{"formula": "K2Li2USe4", "sg": "C2/m", "case": "at 300 K", "xc": "r2SCAN+rVV10", "50% quantile of the κ_L-weighted phonon frequency distribution [cm^-1]": 47, "90% quantile of the κ_L-weighted phonon frequency distribution [cm^-1]": 114}
{"formula": "B2FO4Sb", "sg": "P32", "case": "at 600 K", "xc": "r2SCAN", "50% quantile of the κ_L-weighted phonon frequency distribution [cm^-1]": 55, "90% quantile of the κ_L-weighted phonon frequency distribution [cm^-1]": 505}
{"formula": "Mg2O4Zr", "sg": "C2/m", "case": "at 300 K", "xc": "r2SCAN", "50% quantile of the κ_L-weighted phonon frequency distribution [cm^-1]": 70, "90% quantile of the κ_L-weighted phonon frequency distribution [cm^-1]": 260}
{"formula": "Cr2MnNa2Se6", "sg": "C2/m", "case": "at 300 K", "xc": "r2SCAN", "50% quantile of the κ_L-weighted phonon frequency distribution [cm^-1]": 65, "90% quantile of the κ_L-weighted phonon frequency distribution [cm^-1]": 143}
{"formula": "GeNaNbO5", "sg": "P21/c", "case": "at 300 K", "xc": "r2SCAN", "50% quantile of the κ_L-weighted phonon frequency distribution [cm^-1]": 57, "90% quantile of the κ_L-weighted phonon frequency distribution [cm^-1]": 299}
{"formula": "α-NbO2", "sg": "I41/a", "case": "at 300 K", "xc": "r2SCAN", "50% quantile of the κ_L-weighted phonon frequency distribution [cm^-1]": 82, "90% quantile of the κ_L-weighted phonon frequency distribution [cm^-1]": 188}
{"formula": "GeNbRh", "sg": "F-43m", "case": "at 300 K", "xc": "r2SCAN", "50% quantile of the κ_L-weighted phonon frequency distribution [cm^-1]": 103, "90% quantile of the κ_L-weighted phonon frequency distribution [cm^-1]": 182}
{"formula": "CuO14S2Te2Y2", "sg": "P-1", "case": "at 600 K", "xc": "r2SCAN", "50% quantile of the κ_L-weighted phonon frequency distribution [cm^-1]": 52, "90% quantile of the κ_L-weighted phonon frequency distribution [cm^-1]": 368}
{"formula": "ordered Ga1.5Al0.5O3", "sg": "P-1", "case": "at 300 K", "xc": "r2SCAN", "50% quantile of the κ_L-weighted phonon frequency distribution [cm^-1]": 74, "90% quantile of the κ_L-weighted phonon frequency distribution [cm^-1]": 175}
{"formula": "GeMgSr", "sg": "P4/nmm", "case": "at 600 K", "xc": "r2SCAN", "50% quantile of the κ_L-weighted phonon frequency distribution [cm^-1]": 73, "90% quantile of the κ_L-weighted phonon frequency distribution [cm^-1]": 133}
{"formula": "ordered Mg0.75Cd0.25Se", "sg": "P-43m", "case": "at 300 K", "xc": "r2SCAN+rVV10", "50% quantile of the κ_L-weighted phonon frequency distribution [cm^-1]": 39, "90% quantile of the κ_L-weighted phonon frequency distribution [cm^-1]": 96}
{"formula": "ErKO2", "sg": "R-3m", "case": "at 600 K", "xc": "r2SCAN", "50% quantile of the κ_L-weighted phonon frequency distribution [cm^-1]": 88, "90% quantile of the κ_L-weighted phonon frequency distribution [cm^-1]": 161}
{"formula": "PrRhO3", "sg": "Pnma", "case": "at 600 K", "xc": "r2SCAN", "50% quantile of the κ_L-weighted phonon frequency distribution [cm^-1]": 72, "90% quantile of the κ_L-weighted phonon frequency distribution [cm^-1]": 215}
{"formula": "BO2SeY", "sg": "Cmc21", "case": "at 300 K", "xc": "r2SCAN", "90% quantile of the κ_L-weighted phonon frequency distribution [cm^-1]": 649}
{"formula": "Ba3SrSn2", "sg": "Ibam", "case": "at 300 K", "xc": "r2SCAN", "50% quantile of the κ_L-weighted phonon frequency distribution [cm^-1]": 29, "90% quantile of the κ_L-weighted phonon frequency distribution [cm^-1]": 104}
{"formula": "Au2GeNiO4", "sg": "P2/m", "case": "at 300 K", "xc": "r2SCAN+U", "50% quantile of the κ_L-weighted phonon frequency distribution [cm^-1]": 68, "90% quantile of the κ_L-weighted phonon frequency distribution [cm^-1]": 217}